First-principles data

crystal	symmetry	theory	Fröhlich effective mass for holes [m0]	electron effective mass in the Fröhlich model [m0]
NbO2	P21/c	r2SCAN	2.5	0.68